[DFT (r2SCAN)] intermetallic BaRhBi in C2/m, monoclinic: modulus of rigidity (G) = 18 GPa, Young's modulus = 46 GPa
[r2SCAN+U] Na4CoTeO6 in P2/c, at 600 K: lattice contribution to the thermal conductivity = 1.8 W/m·K, lattice thermal conductivity without isotope scattering = 1.8 W/m·K, lattice thermal conductivity of a polycrystal with 100 nm grains = 1.6 W/m·K, lattice contribution to the thermal diffusivity = 0.54 mm²/s, heat capacity at constant volume (Cv) = 3.36 MJ/(m³ K), specific-heat-weighted anharmonic phonon linewidth in percent of frequency = 6.5
[r2SCAN with HSE06 band edges] InGaO3 in R-3, Sn on In's site, in the growth that favours it most: E_form at the VBM (q = +1) = -3.10 eV, E_form at the VBM (q = 0) = 0.30 eV
[DFT (r2SCAN)] Li2O2 in P-6m2, at 300 K: upper cut-off frequency enclosing 50% of the integrated spectral thermal conductivity κ(ω) for 100 nm grains = 164 1/cm, upper cut-off frequency enclosing 90% of the integrated spectral thermal conductivity κ(ω) for 100 nm grains = 326 1/cm
[r2SCAN+rVV10] I-42d CuGaSe2(110) on F-43m ZnSe(110): work of separation = 1.07 J m-2, shortest interatomic distance across the interface = 2.39 Å, interface dipole potential step ΔV = 0.150 eV
[PET-OMat-S (machine-learned potential)] zinc thallium sulfide (Zn5Tl2S8) in I-4m2, tetragonal: C44 = 33.12 GPa, Hill-averaged Poisson ratio = 0.286, polycrystalline longitudinal elastic wave velocity vl = 4.076 km s⁻¹, transverse sound velocity vt of the polycrystalline aggregate = 2.232 km s⁻¹, elastic Debye temperature θD = 261.3 K
[SevenNet-0 (machine-learned potential)] intermetallic Fe3Co4 in R3m, rhombohedral, neutral V(Co) defect (next to 2 Co and 6 Fe), 28-atom simulation cell, Co-rich chemical potentials: defect formation enthalpy ΔHf = 1.47 eV
[DFT (r2SCAN)] scandium sulfide (Sc2S3) in R-3c, rhombohedral: modulus of rigidity (G) = 38.9 GPa, Young's modulus = 102 GPa, Poisson's ratio ν = 0.31, mass per unit volume = 2.92 g/cc, K = 87.8 GPa, universal elastic anisotropy index = 0.18 [expt.: Sc2S3 (orthorhombic, Fddd): density 2.91 g/cm³ (298 K)]
[DFT (r2SCAN)] MgAg2Au3 in Cmmm: main component Vzz of the EFG tensor at Mg = -0.33 ×10²¹ V/m², electric field gradient asymmetry η at the magnesium nucleus = 0.85, Mg quadrupolar coupling magnitude = 1.58 MHz, highest Mg NQR frequency = 0.429 MHz
[r2SCAN+rVV10] Y8Ge3Te4S in R-3m: main component Vzz of the EFG tensor at Ge = -1.01 ×10²¹ V/m², electric field gradient asymmetry η at the germanium nucleus = 0.56, Ge quadrupolar coupling magnitude = 4.77 MHz, highest Ge NQR frequency = 0.775 MHz, main component Vzz of the EFG tensor at S = 0.34 ×10²¹ V/m², electric field gradient asymmetry η at the sulfur nucleus = 0.00
[PBE0] Ca4SnGeTe6 in C2/m, monoclinic: bulk modulus = 42 GPa
[r2SCAN shifted to the HSE06 gap] Ag3SCl in P2_1, monoclinic: real part of the refractive index at 589 nm with the electric field 19° off the a axis = 2.61, principal index of refraction at λ = 589 nm with vibration direction 19° from c = 2.70, nb(589 nm) = 2.94